Q: What does r²SCAN give for Na3MnCr2Se6 (space group C2/m, No. 12)?
A: The worst-axis resistivity scaling figure of merit ρ0 × λ is 185 ×10⁻¹⁶ Ω m² and the charge-current spin polarization Pj is 100 %.

Q: What does r²SCAN+U give for TlFe2SnO6 (space group P1, No. 1)?
A: The worst-axis resistivity scaling figure of merit ρ0 × λ is 779 ×10⁻¹⁶ Ω m² and the charge-current spin polarization Pj is -32 %.

Q: What does r²SCAN give for YRhAs (space group Pnma, No. 62)?
A: The worst-axis resistivity scaling figure of merit ρ0 × λ is 40.0 ×10⁻¹⁶ Ω m².

Task: estimate the r²SCAN+rVV10 result for CaSnSb2 (space group I4/mcm).
Answer: worst-axis resistivity scaling figure of merit ρ0 × λ 60.7 ×10⁻¹⁶ Ω m²